1. SnCdCu₂Se₂S₂ (C2): HSE06 hybrid DFT unit cell volume 369.9 Å³, number of atoms in the cell 16
2. L12 PtPd₃: DFT-LDA cell volume 57.31 Å³, number of atoms in the cell 4
3. UO2 (Pnma): r2SCAN meta-GGA unit cell volume 154.6 Å³, number of formula units Z 4
4. barium indium antimonide (BaIn₂Sb₂) (P6₃/mmc): r²SCAN+rVV10 unit cell volume 353.1 Å³, number of atoms in the cell 10, volume per atom 35.31 Å³
5. hafnium platinum carbide (Hf₃PtC₂) (P3̄m1): r2SCAN meta-GGA conventional cell volume 87.90 Å³, number of atoms in the cell 6, volume per atom 14.65 Å³
6. C₂₀H₁₇ClN₂O₄ (P1): MACE-MPA-0+D3(BJ) (machine-learned potential) (remark: doubtful: it relaxed to a cell whose proportions differ from the given one's by over 8%) volume of the conventional unit cell 445.5 Å³, number of formula units Z 1, volume per atom 10.12 Å³
7. cubic potassium hexachlorostannate (Fm3̄m): r²SCAN+rVV10 conventional cell volume 964.8 Å³, number of atoms in the cell 36
8. L10 PdMn: DFT-LDA (remark: not the ground state) unit cell volume 27.81 Å³, number of formula units Z 1
9. Mo6MnFeAl4C4 (Cm): MACE-MPA-0 (machine-learned potential) unit cell volume 401.0 Å³, number of atoms in the cell 32, volume per atom 12.53 Å³
10. Ge₃Sn₂SeTe₄ (I4mm): DFT (PBEsol) unit cell volume (20 atoms) 547.9 Å³, volume per atom 27.39 Å³
11. ordered cubic perovskite lead indium niobate: PET-OMat-S (machine-learned potential) unit-cell volume (Z = 4) 572.9 Å³, volume per atom 14.32 Å³
12. D023 titanium trialuminide: r2SCAN meta-GGA unit-cell volume 248.4 Å³, number of formula units Z 4